{"compound": "InGa2Te3", "space_group": "C2/m", "system": "Te vacancy, site 4i at 0.47 0 0.68", "method": "r²SCAN+rVV10 with HSE06 band edges", "0–0 transition energy for hole capture starting from charge state -1 [eV]": 1.06, "Franck–Condon relaxation energy on hole trapping by the -1 charge state [eV]": 0.36, "mean phonon energy of the q → q + 1 hole-capture transition with q = -1 [meV]": 12, "lower bound on the Huang–Rhys factor S for hole capture in charge state -1": 30.0, "classical hole capture barrier from the configuration coordinate diagram (initial charge -1) [eV]": 0.34, "Eem (radiative h⁺ capture, initial charge -1) [eV]": 0.70}
{"compound": "RbLiUCl₆", "space_group": "P3̄1c, no. 163", "method": "r²SCAN+U", "magnetic moment on the uranium atom [μ_B]": 1.89}
{"compound": "La2Ag3AuGa4", "space_group": "P-4m2", "method": "DFT (r2SCAN)", "g(EF) [per eV per atom]": 0.59}
{"compound": "EuZn₂Si₂", "space_group": "I4/mmm, no. 139", "method": "DFT (r2SCAN)", "reflectivity (450 nm) [%]": 49, "reflectivity (550 nm) [%]": 51, "reflectivity (633 nm) [%]": 51, "reflectivity (650 nm) [%]": 50}
{"compound": "CaScSb₂", "space_group": "I4/mmm, no. 139", "system": "+3.6% biaxial strain in the (001) plane", "method": "hybrid DFT (HSE06)", "DOS near EF (about ±0.2 eV) [states/eV per atom]": 0.566, "strain energy [meV atom⁻¹]": 20.14, "⟨σ∥⟩ (tension positive) [GPa]": 2.943}
{"compound": "Ti₆InSb₂", "space_group": "P6̄2m, no. 189", "method": "DFT (r2SCAN)", "ε2^inter(3 eV)": 12, "ε2^inter(5 eV)": 8.9}
{"compound": "Cs₆K₃GaSb₄", "space_group": "P6₃/mmc, no. 194", "method": "r²SCAN+rVV10", "theoretical band gap [eV]": 1.04}
{"compound": "Zr₆ZnAg", "space_group": "Pm3̄, no. 200", "method": "DFT-PBEsol", "incompressibility [GPa]": 108}
{"compound": "NaTlAs₂O₆", "space_group": "C2/c, no. 15", "method": "DFT (r2SCAN)", "theoretical smallest direct gap [eV]": 3.72, "theoretical Eg^SOC [eV]": 3.01}
{"compound": "Cu₂ZnSnSeTe₃", "space_group": "Cm, no. 8", "method": "PET-OMat-S (machine-learned potential)", "frequency of the lowest Γ-point optical mode (negative values denote imaginary frequencies) [cm⁻¹]": 49.11}
{"compound": "NaLiBF₅", "space_group": "C2/c, no. 15", "method": "G0W0+BSE", "Eb^exc of the direct-exciton ground state [eV]": 2.149, "EX (lowest bright state) [eV]": 9.923, "BSE refractive index at 589 nm": 1.322}
{"compound": "B8 magnesium telluride", "system": "substitutional Fe on the Mg site", "method": "r²SCAN+rVV10, against HSE06's band edges", "donor transition level below the conduction band minimum [eV]": 1.15, "energy separation between the deepest defect level and the nearest band edge [eV]": 0.36}
{"compound": "tetragonal MgSiAs₂ (001)/cubic GaAs (100) interface, fit 2", "method": "r²SCAN+rVV10", "shortest cross-interface distance d_min [Å]": 2.35}
{"compound": "Al5P2As3", "space_group": "C2", "method": "DFT-PBEsol", "average electronic part of the relative permittivity": 9.028, "long-wavelength index of refraction (isotropic average)": 3.005}
{"compound": "In10SnS14", "space_group": "Pm", "method": "DFT (r2SCAN)", "mean atoms-in-molecules (AIM) charge on In [e]": 1.25, "mean atoms-in-molecules (AIM) charge on Sn [e]": 1.10, "mean atoms-in-molecules (AIM) charge on S [e]": -0.97}
{"compound": "TiTaO4", "space_group": "P2/c", "system": "(001) surface, 5.0 Å film", "method": "r²SCAN+rVV10", "surface electron affinity (EA) [eV]": 4.10}